At the r2SCAN with HSE06's shift level, a-Ge₂₂Si₁₄Se₅₂Te₁₂ (remark: a learned potential made the glass; this method failed a lab check: Tauc gap, between like materials) shows a calculated Tauc optical gap of 1.345 eV.
At the r2SCAN with HSE06's shift level, amorphous 60.4SiO₂-18.3Ta₂O₅-21.3HfO₂ (mol%) (remark: a learned potential made the glass) shows a calculated Tauc optical gap of 5.167 eV and an index of refraction at 633 nm of 1.744.
At the r2SCAN with HSE06's shift level, amorphous 46Al₂O₃-54SrO (mol%) (remark: a learned potential made the glass) shows a calculated Tauc optical gap of 5.167 eV and an index of refraction at 633 nm of 1.681.
At the r2SCAN with HSE06's shift level, amorphous 70.1HfO₂-13Y₂O₃-16.9ZrO₂ (mol%) (remark: a learned potential made the glass) shows a calculated Tauc optical gap of 5.429 eV and an index of refraction at 633 nm of 2.072.
According to r2SCAN with HSE06's shift, amorphous 43.3SiO₂-39.8HfO₂-17Al₂O₃ (mol%) (remark: a learned potential made the glass) has a calculated Tauc optical gap of 5.991 eV and an index of refraction at 633 nm of 1.736.
At the r2SCAN with HSE06's shift level, amorphous 86.9Ta₂O₅-13.1HfO₂ (mol%) (remark: a learned potential made the glass) shows a calculated Tauc optical gap of 4.694 eV and an index of refraction at 633 nm of 2.121.
At the r2SCAN with HSE06's shift level, a-Si₂₁Te₇₉ (remark: a learned potential made the glass; this method failed a lab check: Tauc gap, between like materials) shows a calculated Tauc optical gap of 0.889 eV.
According to r2SCAN with HSE06's shift, amorphous 65.5HfO₂-21.2Al₂O₃-13.3MgO (mol%) (remark: a learned potential made the glass) has a calculated Tauc optical gap of 5.763 eV and an index of refraction at 633 nm of 1.927.
According to r2SCAN with HSE06's shift, amorphous 42.9Y₂O₃-57.1HfO₂ (mol%) (remark: a learned potential made the glass) has a calculated Tauc optical gap of 5.40 eV and an index of refraction at 633 nm of 2.038.
At the r2SCAN with HSE06's shift level, a-Sb₄₅Si₂₄Te₂₆Se₅ (remark: a learned potential made the glass; this method failed a lab check: Tauc gap, between like materials) shows a calculated Tauc optical gap of 0.505 eV.
According to r2SCAN with HSE06's shift, amorphous 77.6TiO₂-9.3La₂O₃-13.1HfO₂ (mol%) (remark: a learned potential made the glass) has a calculated Tauc optical gap of 4.143 eV and an index of refraction at 633 nm of 2.303.
At the r2SCAN with HSE06's shift level, amorphous Al69Li31 oxide (remark: a learned potential made the glass) shows a calculated Tauc optical gap of 5.535 eV and an index of refraction at 633 nm of 1.635.
According to r2SCAN with HSE06's shift, amorphous 52.7Ta₂O₅-47.3TeO₂ (mol%) (remark: a learned potential made the glass) has a calculated Tauc optical gap of 4.326 eV and an index of refraction at 633 nm of 2.105.
According to r2SCAN with HSE06's shift, amorphous Hf67Si16Ti9Zr8 oxide (remark: a learned potential made the glass) has a calculated Tauc optical gap of 4.298 eV and an index of refraction at 633 nm of 2.040.
At the r2SCAN with HSE06's shift level, amorphous 34.2Al₂O₃-37.6ZrO₂-28.2SrO (mol%) (remark: a learned potential made the glass) shows a calculated Tauc optical gap of 5.592 eV and an index of refraction at 633 nm of 1.827.
According to r2SCAN with HSE06's shift, amorphous Ge37Se63 (remark: a learned potential made the glass; this method failed a lab check: Tauc gap, between like materials) has a calculated Tauc optical gap of 1.338 eV.
At the r2SCAN with HSE06's shift level, a-P₁₃Te₇₈Se₉ (remark: a learned potential made the glass; this method failed a lab check: Tauc gap, between like materials) shows a calculated Tauc optical gap of 0.354 eV.
According to r2SCAN with HSE06's shift, amorphous 95SiO₂-5BaO (mol%) (remark: a learned potential made the glass) has a calculated Tauc optical gap of 7.111 eV and an index of refraction at 633 nm of 1.502.
At the r2SCAN with HSE06's shift level, amorphous 42.6ZrO₂-39.1HfO₂-18.3Ta₂O₅ (mol%) (remark: a learned potential made the glass) shows a calculated Tauc optical gap of 4.895 eV and an index of refraction at 633 nm of 2.135.
At the r2SCAN with HSE06's shift level, amorphous Si85Mg15 oxynitride with 79% N (remark: a learned potential made the glass) shows a calculated Tauc optical gap of 4.964 eV and an index of refraction at 633 nm of 1.928.